Calculated properties

lanthanum nickel indium germanide (La7Ni5In6Ge3) in P-6, no. 174 by r2SCAN -> EFG Vzz (Ge) 10.7 ×10²¹ V/m², EFG asymmetry parameter η at the Ge site 0.04, abs(CQ) for Ge 50.5 MHz, highest Ge NQR frequency 8.42 MHz
Tl2Au2PuSe4 in C2/m by r2SCAN+rVV10 -> EFG Vzz (Tl) -3.77 ×10²¹ V/m², EFG asymmetry parameter η at the Tl site 0.40
Zr-Zn compound Zr5Zn2 in C2/c, no. 15 by r2SCAN -> EFG Vzz (Zn) -2.66 ×10²¹ V/m², EFG asymmetry parameter η at the Zn site 0.43, abs(CQ) for Zn 7.85 MHz, highest Zn NQR frequency 2.28 MHz
Nd-Cu-Ag compound NdCu4Ag in F-43m, no. 216 by r2SCAN -> EFG Vzz (Nd) 0.00 ×10²¹ V/m², EFG Vzz (Cu) -3.78 ×10²¹ V/m², EFG asymmetry parameter η at the Cu site 0.00, abs(CQ) for Cu 20.1 MHz, highest Cu NQR frequency 10.1 MHz, EFG Vzz (Ag) 0.00 ×10²¹ V/m²
AgBi6O20P4 in P-1, no. 2 by r2SCAN -> EFG Vzz (Ag) -6.70 ×10²¹ V/m², EFG asymmetry parameter η at the Ag site 0.96
Nb-V-Sn compound Nb6VSn in Cmmm, no. 65 by r2SCAN -> EFG Vzz (V) 4.86 ×10²¹ V/m², EFG asymmetry parameter η at the V site 0.59, abs(CQ) for V 6.11 MHz, highest V NQR frequency 1.26 MHz, EFG Vzz (Sn) -8.17 ×10²¹ V/m², EFG asymmetry parameter η at the Sn site 0.17
Tl3OCl in P6_3/mmc, no. 194 by r2SCAN+rVV10 -> EFG Vzz (Tl) -26.7 ×10²¹ V/m², EFG asymmetry parameter η at the Tl site 0.90, EFG Vzz (O) -1.55 ×10²¹ V/m², EFG asymmetry parameter η at the O site 0.00, abs(CQ) for O 0.960 MHz, highest O NQR frequency 0.288 MHz
zinc aluminum chromium selenide (Zn3Al2Cr12Se24) in I-4m2, no. 119 by r2SCAN -> EFG Vzz (Al) -0.77 ×10²¹ V/m², EFG asymmetry parameter η at the Al site 0.85, abs(CQ) for Al 2.72 MHz, highest Al NQR frequency 0.738 MHz
CrSrTeO6 in P-31c, no. 163 by r2SCAN -> EFG Vzz (Sr) -4.62 ×10²¹ V/m², EFG asymmetry parameter η at the Sr site 0.63, abs(CQ) for Sr 34.1 MHz, highest Sr NQR frequency 5.49 MHz, EFG Vzz (Cr) -8.10 ×10²¹ V/m², EFG asymmetry parameter η at the Cr site 0.01
ordered Sr0.5Ca1.5Sn in Pmc2_1, no. 26 by r2SCAN -> EFG Vzz (Sr) 3.03 ×10²¹ V/m², EFG asymmetry parameter η at the Sr site 0.38, abs(CQ) for Sr 22.4 MHz, highest Sr NQR frequency 3.68 MHz
TiPtZn2 in P21/m by r2SCAN -> EFG Vzz (Ti) -1.82 ×10²¹ V/m², EFG asymmetry parameter η at the Ti site 0.08, abs(CQ) for Ti 10.9 MHz, highest Ti NQR frequency 2.32 MHz
Zr4C2BiP in P-6m2, no. 187 by r2SCAN -> EFG Vzz (P) -0.81 ×10²¹ V/m², EFG asymmetry parameter η at the P site 0.00